DFT results

ordered W0.5Mo0.5Al (Pm) by PBEsol+DMFT → Sommerfeld constant 2.544 mJ/(mol K²)
Ti2SiP3 (P-4m2) by r²SCAN → energy above the ground-state hull 112 meV atom⁻¹, crystal binding energy relative to isolated atoms 4.86 eV/atom, N(EF) 0.26 per eV per atom, γ_bare 3.72 mJ/(mol K²), ρ_calc 4.19 g/cc
ordered CoPtGe0.5Si0.5 (P4mm) by r²SCAN → energy above the ground-state hull 119 meV atom⁻¹, crystal binding energy relative to isolated atoms 5.21 eV/atom, N(EF) 0.50 per eV per atom, γ_bare 3.54 mJ/(mol K²), ρ_calc 12.8 g/cc, formation enthalpy with spin-orbit coupling -0.290 eV/atom
Zr5Al2SiN (C2/m) by a learned potential, harmonic, on a structure that the potential relaxed and DFT didn't → MLIP ratio of the top to the bottom of the first phonon gap (1 if gapless) 1.12, zero-point energy from a machine-learned potential 43.6 meV atom⁻¹, vibrational entropy at 298 K by a learned potential 237.6 J/(mol K)
ZrPdAl5 (P4/mmm) by r²SCAN → energy above the ground-state hull 39 meV atom⁻¹, crystal binding energy relative to isolated atoms 4.51 eV/atom, N(EF) 0.36 per eV per atom, γ_bare 6.02 mJ/(mol K²), ρ_calc 4.61 g/cc
BiMn2O2(PO4) (Pnma) by r²SCAN+U → Cv(50 K) 41 J/(mol K), Cv(100 K) 89 J/(mol K), Cv(200 K) 151 J/(mol K), Cv(298 K) 185 J/(mol K), Cv(600 K) 226 J/(mol K), Cv(1000 K) 240 J/(mol K)
Y3Rh2In (P4/mmm) by r²SCAN → energy above the ground-state hull 29 meV atom⁻¹, crystal binding energy relative to isolated atoms 5.06 eV/atom, N(EF) 0.48 per eV per atom, γ_bare 6.84 mJ/(mol K²), ρ_calc 7.32 g/cc
Zr4Fe2Al5 (P2/m) by r²SCAN → energy above the ground-state hull 168 meV atom⁻¹, crystal binding energy relative to isolated atoms 4.87 eV/atom, N(EF) 0.49 per eV per atom, γ_bare 12.8 mJ/(mol K²), ρ_calc 5.09 g/cc
MoAlSi (Fdd2), fixed TaAlSi cell by PBEsol+DMFT → Sommerfeld constant 5.373 mJ/(mol K²)
SrMg2Zn3 (P6/mmm) by a learned potential, harmonic, at constant volume, without any electrons' part, on a structure that the potential relaxed and DFT didn't → lattice specific heat Cv at 298 K (harmonic phonons, ML potential) 143.4 J/(mol K)
HfAg4 (I4/m) by r²SCAN → energy above the ground-state hull 57 meV atom⁻¹, crystal binding energy relative to isolated atoms 3.56 eV/atom, N(EF) 0.23 per eV per atom, γ_bare 2.65 mJ/(mol K²), ρ_calc 11.44 g/cc, formation enthalpy with spin-orbit coupling 0.011 eV/atom
NbIr4Al5 (P4/mmm) by r²SCAN → energy above the ground-state hull 28 meV atom⁻¹, crystal binding energy relative to isolated atoms 6.20 eV/atom, N(EF) 0.20 per eV per atom, γ_bare 4.7 mJ/(mol K²), ρ_calc 11.78 g/cc, formation enthalpy with spin-orbit coupling -0.886 eV/atom